Calculated properties

[DFT-r2SCAN] Na3Tc2PdAs3 (Cmme, #67): unit cell volume = 704.2 Å³, number of formula units Z = 4
[r2SCAN+rVV10] TiVGa6 (P4/mmm, #123): unit cell volume = 118.0 Å³, number of atoms in the cell = 8, volume per atom = 14.75 Å³
[DFT (LDA)] YGa2N3 (P3m1, #156): unit cell volume = 78.93 Å³, number of atoms in the cell = 6, volume per atom = 13.15 Å³
[r2SCAN+U+rVV10] NaV2Br8 (C2/m, #12): unit cell volume = 719.0 Å³, number of formula units Z = 2, volume per atom = 32.68 Å³
[PET-OMat-S (machine-learned potential)] LaFe2In2B (P4/mmm, #123): unit cell volume = 105.6 Å³, number of atoms in the cell = 6
[r2SCAN+rVV10] BaSrTaWO3N3 (Cc, #9): unit cell volume = 554.4 Å³, number of formula units Z = 4
[DFT-HSE06] Al4Si3O12 (Pmma, #51): unit cell volume = 356.4 Å³, number of atoms in the cell = 38
[r2SCAN+rVV10] C11H10N4O (Aea2, #41): unit cell volume = 918.3 Å³, number of atoms in the cell = 104
[r2SCANh] double perovskite Ba2CoWO6: unit cell volume (40 atoms) = 530.8 Å³
[r2SCAN+rVV10] C14H12Cl2OS (P1, #1): unit cell volume (60 atoms) = 650.4 Å³, volume per atom = 10.84 Å³
[DFT-r2SCAN] Na3AsS4 (sodium thioarsenate) (P-42_1c, #114): unit cell volume (16 atoms) = 352.6 Å³
[PBEsol+U] Cd2HgZnSTe3 (Amm2, #38): unit cell volume = 479.5 Å³, number of formula units Z = 2, volume per atom = 29.97 Å³
[MACE-MPA-0 (machine-learned potential)] U3Os2NiAl3 (P-62m, #189): unit cell volume = 162.5 Å³, number of atoms in the cell = 9
[DFT-PBEsol] Ni3Pd4Zn (P4/mmm, #123): unit cell volume = 103.0 Å³, number of atoms in the cell = 8
[DFT-HSE06] Nd2GeP (Cmcm): unit cell volume = 408.0 Å³, number of formula units Z = 4
[DFT (LDA)] RbKO2 (C2/c, #15): unit cell volume = 303.3 Å³, number of formula units Z = 4